DFT (r2SCAN) gives BaNiAu₁₁ [C2/m] a magnetization M of 0.0 Bohr magnetons per atom.
DFT (r2SCAN) predicts that KCu3F8 [C2/m] has a hull distance of 27 meV/atom, a cohesive energy E_c of 3.64 eV per atom and a density of 4.23 g cm⁻³.
DFT (r2SCAN) predicts that TiNb₂V [P4/mmm] has a real part of the dielectric constant at a wavelength of 633 nm of 0.79 and an absorptive part ε_2 of the complex permittivity for 633 nm light of 18.
r2SCAN with spin–orbit coupling gives MgHg₂CdS₄ [I-42m] (remark: The undoped crystal's own electrons and holes change the coefficient by 10 μV/K or more up to 10¹⁸ per cm³ at 900 K, and the second set's often at heavier doping and lower temperature too. Those values hang on the gap, and on giving electrons and holes the same relaxation time. r2SCAN usually makes a gap too narrow. HSE06 gives these bands a gap of 1.74 eV) a σ_a/τ (undoped, 600 K) of 8.4e-05 ×10¹⁸ per Ω m s, a σ_a/τ (undoped, 900 K) of 0.0066 ×10¹⁸ per Ω m s, an intrinsic electrical conductivity in the c direction divided by the relaxation time at 600 K of 7.7e-05 ×10¹⁸ per Ω m s and an intrinsic electrical conductivity in the c direction divided by the relaxation time at 900 K of 0.0061 ×10¹⁸ per Ω m s.
r2SCAN with HSE06 band edges predicts that an O interstitial defect in alpha-Si₃N₄ has a 0–0 transition energy for electron capture starting from charge state 0 of 3.28 eV and a relaxation energy E_rel (electron capture, initial charge 0) of 3.64 eV.
DFT (r2SCAN) gives Mo₃C₂ [R-3c] a real part of the dielectric constant at a wavelength of 633 nm of -2.0 and an absorptive part ε_2 of the complex permittivity for 633 nm light of 28.
DFT (PBEsol) predicts that ScInPo₂ [P-3m1] has a formation energy of -0.6 eV per atom.
hybrid DFT (HSE06) predicts that Cs₂KGaAs₂ [Ibam] has a computed band gap E_g of 1.4 eV.
HLE16 gives Cu₂ZnSiS₂Se₂ [Fmm2] (at 8 GPa) a CBM effective mass of 0.29 m_0.
DFT (r2SCAN) predicts that ScHf₂ZrP₄ [P2/m] has a worst-axis ρ_0λ of 13.6 ×10⁻¹⁶ Ω m².
r2SCAN with HSE06 band edges gives the Pt₃Sn–c-BN (001) interface (remark: this method failed its lab check) an n-type SBH of 3.34 eV and a p-type SBH of 2.44 eV.
DFT (r2SCAN) gives CuNi₄AlP [P4/mmm] (on the lattice of PdNi4AlP) an electronic DOS in a window of about ±0.2 eV centered on the Fermi energy of 0.425 states/eV per atom.
r2SCAN+U predicts that Bi2Fe2Al2O9 [Pbam] has a size of the spin moment per iron atom with spin-orbit interaction included of 3.97 Bohr magnetons.
DFT (r2SCAN) predicts that CoAl2Si2 [C2/m] has a R at λ = 450 nm of 53 %, a R at λ = 550 nm of 53 %, a R at λ = 633 nm of 55 % and a R at λ = 650 nm of 55 %.
DFT (r2SCAN) predicts that Sc5MgPt4 [P4/mmm] has an average Bader volume per Sc atom of 11.2 Å^3, an average Bader volume per Mg atom of 16.5 Å^3 and an average Bader volume per Pt atom of 27.2 Å^3.
HSE03 predicts that Ge₃Te₄ [C2/m] has a computed band gap E_g of 0.0 eV.